First-principles data

According to r2SCAN+rVV10, monoclinic BiSb₃S₆(101̄) (space group P2₁/m, #11) (S-terminated, with Sb and S beneath, from the bulk band edges) has a surface ionization energy of 5.61 eV.

According to r2SCAN+rVV10, monoclinic La₄PtAsTe₂ (space group P2/m, #10) has a field gradient Vzz (As) of 2.54 ×10²¹ V/m², a field gradient's asymmetry (As) of 0.32, a quadrupole coupling size (As) of 19.1 MHz and a highest NQR line (As) of 9.70 MHz.